{"formula": "a-Mo57Zn19N24 (at.%)", "xc": "r2SCAN", "remark": "a learned potential made the glass", "harmonic heat capacity (500 K) [J/(g K)]": 0.333, "harmonic heat capacity (600 K) [J/(g K)]": 0.339}
{"formula": "a-HfO2–SiO2–Al2O3 (46 mol% HfO2, 39.1 mol% SiO2, 14.9 mol% Al2O3)", "xc": "r2SCAN+rVV10", "remark": "a learned potential made the glass", "harmonic heat capacity (500 K) [J/(g K)]": 0.509, "harmonic heat capacity (600 K) [J/(g K)]": 0.534}
{"formula": "a-ZnO–Ga2O3 (88.9 mol% ZnO, 11.1 mol% Ga2O3)", "xc": "r2SCAN+rVV10", "remark": "a learned potential made the glass", "harmonic heat capacity (500 K) [J/(g K)]": 0.569, "harmonic heat capacity (600 K) [J/(g K)]": 0.584}
{"formula": "a-Ge18As30Te52 (at.%)", "xc": "r2SCAN+rVV10", "remark": "a learned potential made the glass", "harmonic heat capacity (100 K) [J/(g K)]": 0.186, "harmonic heat capacity (150 K) [J/(g K)]": 0.213, "harmonic heat capacity (200 K) [J/(g K)]": 0.226, "harmonic heat capacity (250 K) [J/(g K)]": 0.232, "harmonic heat capacity (300 K) [J/(g K)]": 0.236, "harmonic heat capacity (400 K) [J/(g K)]": 0.240}